CsTlHgBr4 (P21/m) / r2SCAN+rVV10 / me*[010] 0.58 mₑ / electron effective mass along [001] 1.0 mₑ / effective electron mass along a* 3.5 mₑ
monoclinic manganese vanadium bromide (MnV2Br6) (C2/m) / r2SCAN+U+rVV10 / me*[010] 0.68 mₑ / electron effective mass along the a axis 22 mₑ
C9H14AgN5S3 (P63/m) / r2SCAN+rVV10 / ab-plane effective electron mass 0.86 mₑ / electron effective mass along [001] 5.9 mₑ
monoclinic cesium potassium copper phosphide (Cs3KCu2P2) (Pm) / r2SCAN+rVV10 / me*[010] 0.32 mₑ / electron effective mass along [101] 0.44 mₑ / electron effective mass at 6° from [10−1] 0.54 mₑ
monoclinic In2ClF (P21/m) / r2SCAN+rVV10 / me*[010] 0.20 mₑ / electron effective mass along [10−1] 0.39 mₑ / electron effective mass at 9° from [101] 0.70 mₑ
La3O3S (R-3) / DFT (r2SCAN) / ab-plane effective electron mass 0.99 mₑ / electron effective mass along [001] 1.3 mₑ
orthorhombic bismuth vanadium oxide (Bi24V2O41) (P222) / DFT (r2SCAN) / electron effective mass along [001] 0.36 mₑ / electron effective mass along the a axis 1.6 mₑ / me*[010] 2.4 mₑ
monoclinic KEuSe2O6 (C2/c) / DFT (r2SCAN) / me* (5° from c*) 27 mₑ / me*[010] 50 mₑ
monoclinic B2S2O9 (C2) / r2SCAN+rVV10 / effective electron mass along a* 0.59 mₑ / me*[010] 0.68 mₑ / electron effective mass along [001] 0.71 mₑ
tetragonal BiGdOSe2 (P4/nmm) / r2SCAN+rVV10 / ab-plane effective electron mass 0.13 mₑ / electron effective mass along [001] 3.6 mₑ
Cs3CoCl5 (I4/mcm) / r2SCAN+U+rVV10 / ab-plane effective electron mass 45 mₑ / electron effective mass along [001] 7.8 mₑ
monoclinic C7H9CuMo3N5O10 (P21/m) / r2SCAN+rVV10 / me*[010] 8.2 mₑ / electron effective mass along the a axis 8.5 mₑ
trigonal zinc manganese selenide (Zn4MnSe5) (P3m1) / DFT (r2SCAN) / ab-plane effective electron mass 0.16 mₑ / electron effective mass along [001] 0.23 mₑ
austinite (CaZnAsO5H) / DFT (r2SCAN) / electron effective mass along the a axis 0.40 mₑ / electron effective mass along [001] 0.45 mₑ / me*[010] 0.45 mₑ
monoclinic lanthanum iron palladium oxide (La2FePdO6) (C2/m) / r2SCAN+U / me* at 3° from c 0.44 mₑ / me*[010] 0.80 mₑ / electron effective mass at 3° from the normal to the bc plane 21 mₑ
Sr3Fe2RhO9 (P-3m1) / r2SCAN+U / ab-plane effective electron mass 0.86 mₑ / electron effective mass along [001] 21 mₑ
orthorhombic cesium lithium niobium selenide (Cs2LiNbSe4) (Fddd) / r2SCAN+rVV10 / electron effective mass along the a axis 0.79 mₑ / electron effective mass along [001] 1.4 mₑ / me*[010] 2.0 mₑ
C2H2KN5O2 (P21/c) / r2SCAN+rVV10 / me*[010] 8.2 mₑ
rhombohedral potassium erbium oxide (KErO2) (R-3m) / DFT (r2SCAN) / ab-plane effective electron mass 0.66 mₑ / electron effective mass along [001] 0.66 mₑ
orthorhombic MnBC5O5Cl2 (Fdd2) / r2SCAN+U+rVV10 / electron effective mass along [001] 2.1 mₑ / electron effective mass along the a axis 2.5 mₑ / me*[010] 5.9 mₑ
monoclinic C12H8Cl2N4Pd (P21/c) / r2SCAN+rVV10 / me* at 5° from c 2.6 mₑ / electron effective mass at 5° from the normal to the bc plane 4.9 mₑ
NaTlBaO3 (C2/c) / DFT (r2SCAN) / me*[010] 0.36 mₑ / me* at 17° from c 0.40 mₑ / electron effective mass at 17° from the normal to the bc plane 0.45 mₑ
triclinic CoP2O7 (P-1) / r2SCAN+U / electron effective mass along the a axis 4.4 mₑ
monoclinic manganese telluride (MnTe) (P21/m) / r2SCAN+rVV10 / me*[010] 1.3 mₑ / electron effective mass at 21° from [101] 2.4 mₑ / electron effective mass at 2° from [10−1] 4.0 mₑ
triclinic Nb4Ta4Mn4MgO24 (P1) / r2SCAN+U / electron effective mass at 19° from [1−10] 3.0 mₑ / electron effective mass at 22° from the normal to the bc plane 3.1 mₑ
monoclinic C12H11NO3 (Pc) / r2SCAN+rVV10 / electron effective mass along the a axis 1.8 mₑ / me*[010] 18 mₑ / effective electron mass along c* 25 mₑ
monoclinic lithium cadmium indium oxide (LiCdInO3) (P21/m) / DFT (r2SCAN) / effective electron mass along a* 0.29 mₑ / me*[010] 0.30 mₑ / electron effective mass along [001] 0.30 mₑ
monoclinic thallium silver zirconium sulfide (Tl2Ag2ZrS4) (C2/m) / DFT (r2SCAN) / me*[010] 0.31 mₑ / me* at 17° from c 1.6 mₑ / electron effective mass at 17° from the normal to the bc plane 5.0 mₑ
trigonal Pb2Rb2Si2O7 (P-3m1) / DFT (r2SCAN) / ab-plane effective electron mass 0.45 mₑ / electron effective mass along [001] 1.4 mₑ
triclinic C10H11N3O5 (P-1) / r2SCAN+rVV10 / electron effective mass at 2° from [1−10] 12 mₑ
TlTbTe2 (R-3m) / r2SCAN+rVV10 / ab-plane effective electron mass 0.39 mₑ / electron effective mass along [001] 5.2 mₑ
triclinic calcium silver fluoride (CaAg4F6) (P1) / DFT (r2SCAN) / electron effective mass at 8° from [1−11] 0.51 mₑ / effective mass mn* for electrons 12° away from the a axis 0.57 mₑ / electron effective mass at 6° from [111] 0.67 mₑ